DFT results

intermetallic AuGaSn [F-43m]; GGA-PBEsol; conventional cell volume: 261.9 Å³; number of atoms in the cell: 12; volume per atom: 21.83 Å³
ordered Hf0.5Ti0.5N [R3m]; GGA-PBE; conventional cell volume (hexagonal axes): 161.7 Å³; number of atoms in the cell: 12
ZrMoSe2Te2 [Pm]; DFT-LDA; conventional cell volume (Z = 2): 282.5 Å³
sodium silver manganese hydride NaAgMnH6 [F-43m]; WC; conventional cell volume (36 atoms): 317.5 Å³
OPoSrZn [P63mc]; r²SCAN; conventional cell volume (Z = 2): 197.5 Å³; volume per atom: 24.69 Å³
cadmium lead selenide CdPbSe2 [Pmc21]; r²SCAN; conventional cell volume (Z = 2): 264.6 Å³; volume per atom: 33.07 Å³
RbLiCuAs [P21/m]; SevenNet-l3i5 (machine-learned potential); conventional cell volume: 210.0 Å³; number of atoms in the cell: 8; volume per atom: 26.25 Å³
intermetallic MoPt4 [I4/m]; MACE-MPA-0 (machine-learned potential); conventional cell volume (Z = 2): 154.5 Å³; volume per atom: 15.45 Å³
tantalum tungsten nitride TaW3N4 [C2]; r2SCAN+SOC; conventional cell volume: 165.2 Å³; number of formula units Z: 2; volume per atom: 10.32 Å³
intermetallic TiAgAl2 [P-6m2]; EAM (force field) (remark: doubtful: it relaxed to a cell whose proportions differ from the given one's by over 8%); conventional cell volume (Z = 1): 69.39 Å³
chalcocyanite (copper(II) sulfate); r2SCANh; conventional cell volume: 270.5 Å³; number of atoms in the cell: 24
In2O3 (indium(III) oxide) [Fdd2]; MACE-MPA-0 (machine-learned potential); conventional cell volume: 508.6 Å³; number of formula units Z: 8; volume per atom: 12.72 Å³
potassium chromium sulfide KCr22S36 [P-1]; r²SCAN; conventional cell volume (59 atoms): 1172 Å³
scandium bismuth oxide ScBiO3 [Cc]; GGA-PBEsol; conventional cell volume: 540.3 Å³; number of formula units Z: 8
SrAl3Ga [Cmmm]; PET-OMat-S (machine-learned potential); conventional cell volume: 438.3 Å³; number of atoms in the cell: 20
intermetallic CuAg3In [P-1]; r²SCAN; conventional cell volume: 170.4 Å³; number of formula units Z: 2